Computed values

SbOSe [C2]
functional: r²SCAN+rVV10
average electron effective mass: 0.52 m₀

Ta₄InBi₃O₁₆ [P2]
functional: HSE
theoretical minimum direct band gap: 4.26 eV
theoretical Eg^SOC: 4.07 eV
calculated density: 8.82 g cm⁻³
signed distance to the hull of all other phases (positive above): 55 meV/atom

ZrLi₂As₂ [P-3m1]
functional: r²SCAN
zz component of the Li electric-field-gradient tensor in its principal axis system: 0.00 ×10²¹ V/m²
zz component of the Zr electric-field-gradient tensor in its principal axis system: -2.53 ×10²¹ V/m²
EFG asymmetry (Zr): 0.00
absolute value of the nuclear quadrupole coupling constant of zirconium: 10.8 MHz
highest zero-field quadrupole resonance frequency of the Zr nuclei: 3.24 MHz
zz component of the As electric-field-gradient tensor in its principal axis system: -0.74 ×10²¹ V/m²

InOF [P4₁2₁2]
functional: r²SCAN
average Bader volume per In atom: 12.1 Å^3
average Bader volume per O atom: 15.1 Å^3
average Bader volume per F atom: 13.9 Å^3

Sn₅Mn₂Yb₄ [C2/m]
functional: r²SCAN
zz component of the Mn electric-field-gradient tensor in its principal axis system: 1.09 ×10²¹ V/m²
EFG asymmetry (Mn): 0.65
absolute value of the nuclear quadrupole coupling constant of manganese: 8.73 MHz
highest zero-field quadrupole resonance frequency of the Mn nuclei: 2.45 MHz

GaCdAsS [Pmm2]
functional: HSE
heat of formation: -0.6 eV/atom

Ir₅RuSc₆ [Cmmm], 99Ru Mössbauer spectroscopy
functional: r²SCAN
isomer shift at Ru nuclei with respect to a metallic Ru absorber: -0.21 mm/s
Ru Mössbauer quadrupole coupling constant e²qQ: -0.04 mm/s

PuBi₃Tl₃S₈ [R-3m]
functional: r²SCAN+rVV10
zz component of the Tl electric-field-gradient tensor in its principal axis system: -7.62 ×10²¹ V/m²
EFG asymmetry (Tl): 0.13
zz component of the Bi electric-field-gradient tensor in its principal axis system: 5.31 ×10²¹ V/m²
EFG asymmetry (Bi): 0.94
absolute value of the nuclear quadrupole coupling constant of bismuth: 54.2 MHz
highest zero-field quadrupole resonance frequency of the Bi nuclei: 8.34 MHz